crystal; space group; method; remark; result
La2InSi2 (lanthanum indium silicide); No. 71; r²SCAN+D3(BJ); -; "volume of the conventional unit cell (10 atoms) 248.8 Å³; volume per atom 24.88 Å³"
PtPd2NiSi4; Pm; DFT-PBEsol; -; "volume of the unit cell 111.7 Å³; number of formula units Z 1; volume per atom 13.97 Å³"
Ca3AsH3; No. 221; DFT-r2SCAN; -; "volume of the conventional unit cell 166.8 Å³; number of atoms in the cell 7; volume per atom 23.83 Å³"
ScGaInBN4; Pm; DFT-PBEsol; -; "cell volume V 91.52 Å³; number of formula units Z 1; volume per atom 11.44 Å³"
EuCo2Ge2 (europium cobalt germanide); No. 139; HSEsol; -; "unit cell volume 161.4 Å³; number of atoms in the cell 10"
intermetallic MnIr4CuGa2; No. 123; DFT-r2SCAN; -; "volume of the conventional unit cell 108.7 Å³; number of formula units Z 1; volume per atom 13.59 Å³"
NaLiSO; No. 156; DFT-r2SCAN; -; "unit cell volume 130.9 Å³; number of formula units Z 2; volume per atom 16.36 Å³"
Sn2ZnSSe2; No. 156; DFT-PBEsol; -; "unit cell volume (Z = 2) 354.5 Å³; volume per atom 29.54 Å³"
CsRbPdH4; Pmmm; SevenNet-l3i5 (machine-learned potential); -; "unit-cell volume (7 atoms) 168.3 Å³; volume per atom 24.04 Å³"
Mg3SSe2; Immm; TPSS; -; unit cell volume (Z = 2) 236.6 Å³
Fe2Pd4SeS3; No. 8; PET-OMat-S (machine-learned potential); -; "volume of the conventional unit cell 299.2 Å³; number of atoms in the cell 20; volume per atom 14.96 Å³"
Pb7CdTi8O24 (lead cadmium titanium oxide); No. 221; DFT-HSE06; -; "conventional cell volume 478.8 Å³; number of formula units Z 1"
AlB5N6; No. 189; PET-OMAD-S+D3(BJ) (machine-learned potential); -; volume of the conventional unit cell (12 atoms) 110.6 Å³
InAl4N2As3; No. 119; SevenNet-0 (machine-learned potential); doubtful: it relaxed to a cell whose proportions differ from the given one's by over 8%; "unit-cell volume 359.0 Å³; number of atoms in the cell 20; volume per atom 17.95 Å³"
K2Hg2HfI6 (potassium mercury hafnium iodide); No. 12; r²SCAN+rVV10; -; unit cell volume (22 atoms) 914.1 Å³
Ti3NbIn2C2; P3m1; DFT-r2SCAN; -; "cell volume 121.3 Å³; number of formula units Z 1; volume per atom 15.16 Å³"